{"formula": "Ca2CdP2", "sg": "Cmc21, no. 36", "case": "valence-band holes", "xc": "HSE06 + SOC", "maximum PF/τ at 300 K with a Seebeck coefficient of at least 100 μV/K in magnitude [×10¹⁰ W/(m K² s)]": 4.6}
{"formula": "KIr2O2Cl6", "sg": "Immm", "xc": "r2SCAN+rVV10", "DOS(E_F) (with SOC) [per eV per atom]": 0.20, "cohesive energy including spin-orbit coupling [eV per atom]": 3.59}
{"formula": "BaZnSn3", "sg": "I4mm, no. 107", "xc": "hybrid DFT (HSE06)", "computed energy gap [eV]": 0.00}
{"formula": "PdAg5Zn6", "sg": "Immm, no. 71", "xc": "DFT (r2SCAN)", "absorption cross section per unit volume of a small sphere in water from 400 to 700 nm [μm²/μm³]": 30, "absorption cross section per unit volume of a small sphere in water from 700 to 1350 nm [μm²/μm³]": 0.57}
{"formula": "H6AsNO4", "sg": "I-42d", "case": "S substituting for N, 1 in 4", "xc": "hybrid DFT (HSE06)", "remark": "doubtful: it includes the strain energy of another functional's geometry", "ΔE_sub [eV]": 4.28}
{"formula": "Ti6Ru7Be", "sg": "R-3, no. 148", "case": "(11-20) surface plane", "xc": "DFT (r2SCAN)", "specific surface energy [J m⁻²]": 2.83}
{"formula": "MgAl2SiP4", "sg": "Pmn21", "case": "(230) surface", "xc": "r2SCAN+rVV10", "specific surface energy [J m⁻²]": 0.99}
{"formula": "InAsS4", "sg": "I-4, no. 82", "xc": "r2SCAN+rVV10 and r2SCAN", "ν of the strongest IR band [cm^-1]": 310, "absolute infrared intensity of the most intense band [km/mol]": 505, "summed IR intensity ΣI_IR [km/mol]": 1549, "ω_LO,max [cm^-1]": 427}
{"formula": "ordered Na0.5Li2.5Sn2", "sg": "R3m, no. 160", "case": "valence-band holes", "xc": "HSE06 + SOC", "thermopower at 300 K for a doping level of 1e+18 cm⁻³ [μV K⁻¹]": -9, "thermopower at 300 K for a doping level of 1e+19 cm⁻³ [μV K⁻¹]": -9, "thermopower at 300 K for a doping level of 1e+20 cm⁻³ [μV K⁻¹]": -9}
{"formula": "GaSb(110) (F-43m)/PbTiO3(100) (P4mm) stack", "xc": "r2SCAN+rVV10", "work of separation (WoS) [J m⁻²]": 0.532, "shortest nearest-neighbor distance across the interface [Å]": 1.97, "interfacial dipole shift [eV]": 0.466}
{"formula": "Co2AuSn4", "sg": "R-3m, no. 166", "case": "119Sn Mössbauer effect", "xc": "DFT (r2SCAN)", "mean isomer shift δ with respect to CaSnO3 or SnO2 [mm/s]": 1.82}
{"formula": "Ag2HgSnSe2S2", "sg": "C2", "xc": "r2SCAN+rVV10", "conduction-band effective mass along b [m0]": 0.072, "m_e* at 3° from the ab-plane normal [m0]": 0.073, "electron effective mass m_e* at 3° from a [m0]": 0.11}
{"formula": "33R-SiC", "case": "-0.5% equibiaxial strain in (11-20)", "xc": "DFT (r2SCAN)", "lowest Γ-point phonon frequency excluding acoustic modes (imaginary reported as negative) [cm^-1]": 85.95}
{"formula": "Mn2CuAl", "sg": "P4/mmm", "case": "(102) surface", "xc": "DFT (r2SCAN)", "specific surface energy [J m⁻²]": 1.47}
{"formula": "Cs2RbUF8", "sg": "I-4m2, no. 119", "xc": "r2SCAN+U", "atomic volume [Å3/atom]": 21.2}
{"formula": "Cs3La3US8", "sg": "R-3m, no. 166", "xc": "hybrid DFT (HSE06)", "computed minimum direct band gap [eV]": 2.53}
{"formula": "AlN", "sg": "P42/mnm, no. 136", "case": "evaluated at temperature T = 600 K", "xc": "DFT (r2SCAN)", "κ_L along a [W m-1 K-1]": 81, "phonon thermal conductivity along b [W m-1 K-1]": 81, "κ_lat (c axis) [W m-1 K-1]": 120}
{"formula": "Ca2P2Se6", "sg": "P21/c, no. 14", "xc": "DFT (r2SCAN)", "elastic stiffness constant C11 [GPa]": 55.1, "elastic stiffness constant C12 [GPa]": 22.4, "elastic stiffness constant C13 [GPa]": 22.8, "elastic stiffness constant C22 [GPa]": 54.9, "elastic stiffness constant C23 [GPa]": 27.2, "elastic stiffness constant C33 [GPa]": 49.4}
{"formula": "Tm2O3", "sg": "R-3c, no. 167", "xc": "hybrid DFT (HSE06)", "remark": "4f levels left out", "computed minimum direct band gap [eV]": 6.19, "bandgap calculated with spin–orbit coupling (SOC) [eV]": 6.07, "measured": "Tm2O3 (Ia-3): band gap = 5.4 eV"}
{"formula": "Cu2ZnSiS4", "sg": "Pmn21, no. 31", "case": "neutral point defect V_{Zn}, μ_Zn at the Zn-rich limit", "xc": "DFT (r2SCAN)", "defect formation energy without geometry optimisation [eV]": 2.46}
{"formula": "Ba4CrSn3O12", "sg": "Im-3m", "xc": "r2SCAN+U", "atomic volume [Å3/atom]": 13.6}
{"formula": "pyrochlore Sc2Si2O7", "sg": "Fd-3m, no. 227", "case": "point defect Sc_{Si}", "xc": "r2SCAN with HSE06 band edges", "remark": "further charges may be stable", "no. of unpaired electrons for defect charge 0": 1, "no. of unpaired electrons for defect charge -1": 0.00}
{"formula": "La3MgO", "sg": "Pmmm, no. 47", "xc": "r2SCAN+rVV10", "bulk elastic modulus [GPa]": 46}
{"formula": "K3VO3S", "sg": "P21/m, no. 11", "case": "point defect Va_{K}, 2e (0.72, 0.25, 0.22)", "xc": "r2SCAN with HSE06 band edges", "remark": "further charges may be stable", "(-1/0) acceptor level above the valence band [eV]": 1.12, "(-1/0) acceptor level below the conduction band [eV]": 3.21}
{"formula": "HfTiRuIr", "sg": "F-43m, no. 216", "xc": "DFT (r2SCAN)", "real permittivity ε′ at 633 nm": 11, "ε″(633 nm)": 19}
{"formula": "BaTeSe3", "sg": "Pnma, no. 62", "xc": "r2SCAN+rVV10", "conduction-band effective mass [m0]": 0.84}
{"formula": "SrCaGa4O8", "sg": "Imm2, no. 44", "case": "negative charge carriers (e⁻)", "xc": "r2SCAN + SOC", "peak relaxation-time-normalized power factor at 300 K [×10¹⁰ W/(m K² s)]": 2.5, "peak relaxation-time-normalized power factor at 600 K [×10¹⁰ W/(m K² s)]": 6.9, "peak relaxation-time-normalized power factor at 900 K [×10¹⁰ W/(m K² s)]": 12}
{"formula": "BaAu2O2", "sg": "I41/amd, no. 141", "xc": "MACE-MPA-0 (machine-learned potential)", "atomic volume [Å3/atom]": 19.3}
{"formula": "CoAl6", "sg": "R-3m, no. 166", "xc": "DFT (r2SCAN)", "DOS near E_F (about ±0.2 eV) [states/eV per atom]": 0.403, "spin polarization P close to the Fermi level [%]": -15.08, "highest spin moment of any atom [μB]": 0.978}
{"formula": "MnFeP2", "sg": "Pmc21, no. 26", "xc": "DFT (r2SCAN)", "shear modulus [GPa]": 128, "Young's modulus [GPa]": 298}
{"formula": "K2AuH5", "sg": "I4mm, no. 107", "xc": "DFT (r2SCAN)", "energy above the ground-state hull [meV per atom]": 9, "crystal binding energy relative to isolated atoms [eV per atom]": 2.32, "density [g/cm^3]": 3.38, "formation enthalpy with spin-orbit coupling [eV per atom]": -0.233}
{"formula": "HfIr2Au", "sg": "P4/mmm, no. 123", "xc": "DFT (r2SCAN)", "per-atom electron population of the occupied Hf(5d) states": 3.0, "Hf 5d-band center vs. E_F (occupied states) [eV]": -3.60, "per-atom electron population of the occupied Ir(5d) states": 8.0, "Ir 5d-band center vs. E_F (occupied states) [eV]": -2.83, "per-atom electron population of the occupied Au(5d) states": 9.4, "Au 5d-band center vs. E_F (occupied states) [eV]": -5.62}